DFT results

When L12 TiAl3 (uniaxial [110] strain of +0.5%) is calculated with LDA, the lowest optical phonon frequency at Γ (imaginary shown as negative) is 264.4 1/cm.
When C15H11N5O (space group P-1) is calculated with r²SCAN with spin–orbit coupling, the r²SCAN bandgap including SOC is 2.17 eV.
When Ag2 Cd1 Ge1 Se1 Te3 (space group #8) (300 K) is calculated with r²SCAN+rVV10, the lattice component of thermal conductivity (κ_l) is 0.57 W/(m K), the lattice thermal conductivity κ_l in the absence of isotopic disorder is 0.57 W/(m K), the lattice thermal conductivity κ_L for 100 nm grains is 0.47 W/(m K), the phonon thermal diffusivity D_ph is 0.43 mm²/s, the volumetric heat capacity at constant volume is 1.33 MJ/(m³ K) and the heat-capacity-weighted anharmonic phonon linewidth as a percentage of frequency is 7.0.
When Mo1 O5 Si1 Sr1 (space group #15) is calculated with r²SCAN+U, the enthalpy of formation is -2.87 eV atom⁻¹.
We ran r2SCAN on Al1 Ga6 P6 Sb1 (space group #160) and found that its calculated lowest direct band-gap energy E_dir is 0.242 eV.
When Sc replacing Be (Sc_Be) in Be1 C1 N2 (space group #122) is calculated with r²SCAN with HSE06 band edges, the emission FWHM at room temperature for hole capture in charge state -1 is 0.87 eV.
We ran r2SCAN on CuSc3As2Te2 (space group P-4m2) and found that its lowest optical phonon frequency at Γ (imaginary shown as negative) is 33.76 1/cm.
We ran PBEsol+DMFT on NbWS2Se2 (space group P-3m1) and found that its maximum dynamically screened moment of a d shell in the paramagnetic state is 0.233 μ_B, its largest instantaneous d-shell magnetic moment is 1.700 μ_B and its ratio of the quasiparticle effective mass to the band mass is 1.143.